First-principles data

With DFT-PBE, we obtain for GaBP2 (space group P-4m2) a unit cell volume of 63.59 Å³ and a number of formula units Z of 1. Calculations on BaMn(PO4)2 (space group P-3) with r2SCAN+U yield a unit cell volume (Z = 1) of 152.2 Å³.